crystal  space group  functional  volume of the conventional unit cell (Z = 2) [Å³]
Cu$_4$P$_6$N$_{12}$O  I-43m  PET-OMat-S (machine-learned potential)  518.5